At the DFT-r2SCAN level, CuSeF$_{6}$ in P-1, triclinic shows a G of 21.5 GPa, a Young's modulus E of 50.6 GPa, a Poisson coefficient of 0.18, a ρ of 4.12 g/cm^3, a B of 21.8 GPa and a universal elastic anisotropy index of 2.9.
At the r2SCAN+U+rVV10 level, MnRa$_{2}$Cl$_{6}$ in P2$_{1}$/c, monoclinic shows an E above hull of 2 meV per atom, a ρ of 4.56 g/cm^3 and a formation enthalpy with spin-orbit coupling of -2.471 eV atom⁻¹.
According to DFT-r2SCAN, Al$_{2}$PSb in Pmc2$_{1}$, orthorhombic ((001) in-plane biaxial strain of -1%) has a mean atomic volume of 24 A^3/atom.
According to DFT-HSE06, ThOsH6 in R-3m has a minimum optical phonon frequency ω$_{min}$ at the Γ point (imaginary modes negative) of 61.64 cm^-1.
According to DFT-r2SCAN, V$_{3}$Zr$_{2}$Si in P6$_{3}$/mmc, hexagonal has an imaginary part of the interband dielectric function at 0.5 eV of 87, an imaginary part of the interband dielectric function at 0.75 eV of 64, an imaginary part of the interband dielectric function at 1 eV of 51, an imaginary part of the interband dielectric function at 1.25 eV of 41, an imaginary part of the interband dielectric function at 1.5 eV of 30 and an imaginary part of the interband dielectric function at 2 eV of 21.
At the DFT-r2SCAN level, Al$_{5}$Ca$_{3}$ in P6$_{3}$/mmc, hexagonal shows an ε$_{1}$ at 633 nm of -0.18 and an imaginary dielectric function ε$_{2}$(633 nm) of 21.
According to DFT-r2SCAN, RhNiFe$_{2}$ in I4/mmm, tetragonal has a bare intraband plasma frequency ħω_p of 6.16 eV, a lowest principal unscreened plasma frequency of 6.03 eV, a solar absorptance of an opaque sample of 38 %, a VLT (10 nm film) of 16 %, a spectral width of the indefinite-permittivity range of 0.00 eV and an average interband dielectric loss factor ε″ over the 800–2500 nm band of 21.
At the EAM (force field) level, AlNiFeTi in F-43m, cubic ((001) in-plane biaxial strain of +4.5%) shows a minimum optical phonon frequency ω$_{min}$ at the Γ point (imaginary modes negative) of 162.8 cm^-1.
According to DFT-r2SCAN, In$_{5}$MnCa in P4/mmm, tetragonal has an imaginary part of the interband dielectric function at 0.5 eV of 70, an imaginary part of the interband dielectric function at 0.75 eV of 52, an imaginary part of the interband dielectric function at 1 eV of 55, an imaginary part of the interband dielectric function at 1.25 eV of 37, an imaginary part of the interband dielectric function at 1.5 eV of 32 and an imaginary part of the interband dielectric function at 2 eV of 26.
According to DFT-HSE06, alpha-CsCl has a lattice parameter a of 4.177 Å. As measured, it has a = 4.11 Å (CsCl type).
According to DFT-r2SCAN, the (10-12) surface of CaLu3CuAu3Si4 in P63/mmc (remark: perhaps lowered by a distortion) has a surface energy γ of 1.3 J/m2.
According to DFT-HSE06, beryllium on the germanium site in BeZnGe$_{2}$N$_{4}$ in I-4, tetragonal (Wyckoff 2b, (x, y, z) = (0, 0, 0.5)) has a (0/1+) defect level above the top of the valence band of 0.60 eV, a (0/1+) defect level below the bottom of the conduction band of 3.23 eV, a (1-/0) defect level above the top of the valence band of 0.81 eV, a (1-/0) defect level below the bottom of the conduction band of 3.02 eV, a (2-/1-) defect level above the top of the valence band of 1.48 eV and a (2-/1-) defect level below the bottom of the conduction band of 2.35 eV.